Compound, Space group, Functional, Result
HfPd₆In, P4/mmm, r2SCAN meta-GGA, unit-cell volume (Z = 1) 127.2 Å³
BaLaCu2Bi2, P-3m1, HSE06 hybrid DFT, volume of the conventional unit cell (Z = 1) 171.4 Å³